1. Pu2SrK3O9 (Cm): r²SCAN E_above_hull 40 meV atom⁻¹, cohesive energy 4.95 eV per atom, D_calc 5.70 g cm⁻³, formation energy per atom including spin-orbit coupling -2.594 eV per atom
2. AlF3 (Pm-3m), electrons: HSE06 + spin-orbit coupling maximum S²σ/τ at 300 K 3.1 ×10¹⁰ W/(m K² s), maximum S²σ/τ at 600 K 8.8 ×10¹⁰ W/(m K² s), maximum S²σ/τ at 900 K 16 ×10¹⁰ W/(m K² s)
3. cubic strontium titanate (Pm-3m), V(Sr), growth conditions most conducive to defect formation: r2SCAN with HSE06 band edges (remark: The perfect crystal gains by a distortion that a defect or a carrier set off in the larger supercell, so it is probably unstable at 0 K, and these numbers are for the undistorted form) E_f(q = +2, E_F = E_VBM) 2.76 eV, E_f(q = 0, E_F = E_VBM) 3.77 eV, E_f(q = -2, E_F = E_VBM) 4.47 eV
4. CaB2O4 (I422): r²SCAN D_calc 2.44 g cm⁻³, cohesive energy 6.28 eV per atom; vs measured: CaB2O4 (calciborite, Pccn): density 2.89 g/cm³ (calculated from X-ray cell)
5. C9H3FMn2O6 (C2/c): r2SCAN + spin-orbit coupling magnetocrystalline anisotropy energy per unit volume 0.012 MJ/m³, magnetocrystalline energy 0.0088 meV per magnetic atom
6. In6PtSr2 (P-3m1): r²SCAN n(Pt 5d) per atom summed over filled states 9.1, centre of gravity of the occupied Pt 5d states with respect to the Fermi energy -3.17 eV, n(In 5s) per atom summed over filled states 1.3, centre of gravity of the occupied In 5s states with respect to the Fermi energy -5.38 eV, n(In 5p) per atom summed over filled states 2.2, centre of gravity of the occupied In 5p states with respect to the Fermi energy -2.74 eV
7. C18H16N2S4 (P21/c): r2SCAN+rVV10 average C Bader charge 0.05 e, average H Bader charge 0.05 e, average N Bader charge -1.27 e, average S Bader charge 0.20 e
8. Zn6Nb2Ti (P6/mmm): r²SCAN real part of the dielectric function at 633 nm 0.98, ε″(633 nm) 21
9. VMnKTe3 (P21/m): r2SCAN+rVV10 ΔE to next VB (same spin) 0.10 eV
10. Pt3Rh2Ni4 (C2/m): r²SCAN V_zz(Rh) -0.56 ×10²¹ V/m²
11. AuPd4Ba7 (Cm): r²SCAN elastic stiffness C11 39.9 GPa, elastic stiffness C12 20.1 GPa, elastic stiffness C13 16.5 GPa, elastic stiffness C22 40.8 GPa, elastic stiffness C23 13.3 GPa, elastic stiffness C33 39.8 GPa
12. PuCsGeS4 (P-1): r2SCAN+rVV10 shifted to the HSE06 gap RI (long-wavelength limit) 2.11, ε_inf 4.44, 589 nm refractive index 2.18, optical anisotropy Δn in the long-wavelength limit 0.106, Δn at 589 nm 0.134, constringence 18